RhFeSi₂ (space group P4/mmm, No. 123) was studied in PBEsol, where its lowest optical phonon frequency at Γ (imaginary shown as negative) equals 116.2 cm⁻¹. ZrV2B4 (space group Immm) was studied in r2SCAN, where its N(EF) equals 0.19 per eV per atom.